Computed values

Cd2Ge2As3P (C2) was studied in GW (G₀W₀@r2SCAN), where its calculated band gap equals 0.77 eV.